PBEsol+DMFT gives orthorhombic BiNi6Sb (Cmmm) an electronic specific-heat coefficient γ of 24.240 mJ/(mol K²).
PBEsol+DMFT gives a (001) slab of tetragonal nickel diselenide (NiSe2) (I41/amd) (9.7 Å film) an electronic specific-heat coefficient γ of 7.317 mJ/(mol K²).
PBEsol+DMFT predicts that tetragonal FePtCaSi2 (I-4m2) has an electronic specific-heat coefficient γ of 6.405 mJ/(mol K²).
PBEsol+DMFT gives Ti3AlGa (Cm) an electronic specific-heat coefficient γ of 16.695 mJ/(mol K²).
PBEsol+DMFT predicts that CuNi5Al2 (I4/mmm) has an electronic specific-heat coefficient γ of 21.152 mJ/(mol K²).
PBEsol+DMFT predicts that orthorhombic CoIr2Nb (Cmcm) has an electronic specific-heat coefficient γ of 5.556 mJ/(mol K²).
PBEsol+DMFT gives Sc2CoAl4Ge2 (I4/mmm) an electronic specific-heat coefficient γ of 5.355 mJ/(mol K²).
PBEsol+DMFT gives the tetragonal NiRhLaSi2 (100) surface (I-4m2) (6.1 Å film) an electronic specific-heat coefficient γ of 8.485 mJ/(mol K²).
PBEsol+DMFT predicts that HfZr3Mo2Si4 (Amm2) has an electronic specific-heat coefficient γ of 7.58 mJ/(mol K²).
PBEsol+DMFT gives tetragonal Sn2PdSc (P4/nmm) an electronic specific-heat coefficient γ of 4.856 mJ/(mol K²).
PBEsol+DMFT gives a (110) film of VRu (about 8 Å thick, with Fe for the outermost Ru) an electronic specific-heat coefficient γ of 6.694 mJ/(mol K²).
PBEsol+DMFT predicts that tetragonal AuRh2Ge (P4/mmm) has an electronic specific-heat coefficient γ of 5.044 mJ/(mol K²).
PBEsol+DMFT predicts that orthorhombic AuRh (Fddd) has an electronic specific-heat coefficient γ of 13.054 mJ/(mol K²).
PBEsol+DMFT predicts that cubic cobalt digermanide (CoGe2) (Fm-3m) has an electronic specific-heat coefficient γ of 3.516 mJ/(mol K²).
PBEsol+DMFT predicts that tetragonal NbBa2O4 (I4/mmm) has an electronic specific-heat coefficient γ of 12.565 mJ/(mol K²).
PBEsol+DMFT gives tetragonal Ga4Fe2Sc (I4/mmm) (at 8 GPa) an electronic specific-heat coefficient γ of 87.08 mJ/(mol K²).